DFT results

Task: estimate the r2SCAN+rVV10 result for amorphous Sb16Ge14Se53Te17 (remark: a learned potential made the glass; its conductivities tend to be high).
Answer: Cahill-Pohl minimum thermal conductivity at 300 K 0.25 W/(m K), Cahill-Pohl minimum thermal conductivity at high temperature 0.25 W/(m K), longitudinal speed of sound 2.18 km/s and transverse speed of sound 1.17 km/s

Q: What does r2SCAN+rVV10 give for amorphous Sn56In20Si15Ga9 oxide (remark: a learned potential made the glass)?
A: The Cahill-Pohl minimum thermal conductivity at 300 K is 0.98 W/(m K), the Cahill-Pohl minimum thermal conductivity at high temperature is 1.1 W/(m K), the longitudinal speed of sound is 5.30 km/s and the transverse speed of sound is 2.77 km/s.

Q: What does r2SCAN+rVV10 give for amorphous Si0.9Zr0.1O0.96N0.69 (remark: a learned potential made the glass)?
A: The Cahill-Pohl minimum thermal conductivity at 300 K is 1.3 W/(m K), the Cahill-Pohl minimum thermal conductivity at high temperature is 1.7 W/(m K), the longitudinal speed of sound is 7.71 km/s and the transverse speed of sound is 4.39 km/s.

Q: What does r2SCAN+rVV10 give for amorphous B70N30 (ρ = 3.190 g/cm³) (remark: a learned potential made the glass; the glass is under strong stress)?
A: The Cahill-Pohl minimum thermal conductivity at 300 K is 1.9 W/(m K), the Cahill-Pohl minimum thermal conductivity at high temperature is 5.5 W/(m K), the longitudinal speed of sound is 14.9 km/s and the transverse speed of sound is 9.06 km/s.

Task: estimate the r2SCAN+rVV10 result for amorphous HfO2-SiO2-BaO-Al2O3 (molar ratio 69.1:14.4:13.4:3.1) (remark: a learned potential made the glass).
Answer: Cahill-Pohl minimum thermal conductivity at 300 K 0.83 W/(m K), Cahill-Pohl minimum thermal conductivity at high temperature 0.90 W/(m K), longitudinal speed of sound 4.53 km/s and transverse speed of sound 2.37 km/s

Task: estimate the r2SCAN+rVV10 result for amorphous HfO2-SiO2-MgO-TiO2 (molar ratio 45:28:18:9) (remark: a learned potential made the glass).
Answer: Cahill-Pohl minimum thermal conductivity at 300 K 0.98 W/(m K), Cahill-Pohl minimum thermal conductivity at high temperature 1.1 W/(m K), longitudinal speed of sound 5.06 km/s and transverse speed of sound 2.72 km/s

Task: estimate the r2SCAN+rVV10 result for amorphous TiO2-WO3-Nb2O5 (molar ratio 70.2:23.4:6.4) (remark: a learned potential made the glass).
Answer: Cahill-Pohl minimum thermal conductivity at 300 K 0.93 W/(m K), Cahill-Pohl minimum thermal conductivity at high temperature 1.0 W/(m K), longitudinal speed of sound 4.89 km/s and transverse speed of sound 2.66 km/s

Q: What does r2SCAN+rVV10 give for amorphous ZnO-Ga2O3-Al2O3 (molar ratio 70.1:18.8:11) (remark: a learned potential made the glass)?
A: The Cahill-Pohl minimum thermal conductivity at 300 K is 1.0 W/(m K), the Cahill-Pohl minimum thermal conductivity at high temperature is 1.1 W/(m K), the longitudinal speed of sound is 5.33 km/s and the transverse speed of sound is 2.74 km/s.

Q: What does r2SCAN+rVV10 give for amorphous B53C26H16Si5 (ρ = 2.004 g/cm³) (remark: a learned potential made the glass)?
A: The Cahill-Pohl minimum thermal conductivity at 300 K is 1.8 W/(m K), the Cahill-Pohl minimum thermal conductivity at high temperature is 3.0 W/(m K), the longitudinal speed of sound is 10.2 km/s and the transverse speed of sound is 6.17 km/s.

Q: What does r2SCAN+rVV10 give for amorphous TiO2-Nb2O5-Lu2O3 (molar ratio 76.5:14.8:8.6) (remark: a learned potential made the glass)?
A: The Cahill-Pohl minimum thermal conductivity at 300 K is 1.0 W/(m K), the Cahill-Pohl minimum thermal conductivity at high temperature is 1.2 W/(m K), the longitudinal speed of sound is 5.37 km/s and the transverse speed of sound is 2.92 km/s.

Task: estimate the r2SCAN+rVV10 result for amorphous In2O3/ZnO-doped SnO2 (11.1 mol% In2O3 and 11.1 mol% ZnO) (remark: a learned potential made the glass).
Answer: Cahill-Pohl minimum thermal conductivity at 300 K 0.93 W/(m K), Cahill-Pohl minimum thermal conductivity at high temperature 1.0 W/(m K), longitudinal speed of sound 5.01 km/s and transverse speed of sound 2.60 km/s

Q: What does r2SCAN+rVV10 give for amorphous HfO2-SiO2-MgO (molar ratio 74:18:8) (remark: a learned potential made the glass)?
A: The Cahill-Pohl minimum thermal conductivity at 300 K is 0.92 W/(m K), the Cahill-Pohl minimum thermal conductivity at high temperature is 1.0 W/(m K), the longitudinal speed of sound is 4.75 km/s and the transverse speed of sound is 2.53 km/s.

Task: estimate the r2SCAN+rVV10 result for amorphous Se35Ge30Te27Sb8 (remark: a learned potential made the glass; its conductivities tend to be high).
Answer: Cahill-Pohl minimum thermal conductivity at 300 K 0.26 W/(m K), Cahill-Pohl minimum thermal conductivity at high temperature 0.27 W/(m K), longitudinal speed of sound 2.30 km/s and transverse speed of sound 1.25 km/s

Task: estimate the r2SCAN+rVV10 result for amorphous ZnO-SiO2-WO3 (molar ratio 52:30:18) (remark: a learned potential made the glass).
Answer: Cahill-Pohl minimum thermal conductivity at 300 K 0.80 W/(m K), Cahill-Pohl minimum thermal conductivity at high temperature 0.87 W/(m K), longitudinal speed of sound 4.30 km/s and transverse speed of sound 2.25 km/s

Q: What does r2SCAN+rVV10 give for amorphous Si0.61Y0.39O1.31N0.33 (remark: a learned potential made the glass)?
A: The Cahill-Pohl minimum thermal conductivity at 300 K is 1.1 W/(m K), the Cahill-Pohl minimum thermal conductivity at high temperature is 1.3 W/(m K), the longitudinal speed of sound is 5.99 km/s and the transverse speed of sound is 3.28 km/s.

Task: estimate the r2SCAN+rVV10 result for amorphous Ge30Se50Te20 (remark: a learned potential made the glass; its conductivities tend to be high).
Answer: Cahill-Pohl minimum thermal conductivity at 300 K 0.26 W/(m K), Cahill-Pohl minimum thermal conductivity at high temperature 0.26 W/(m K), longitudinal speed of sound 2.24 km/s and transverse speed of sound 1.22 km/s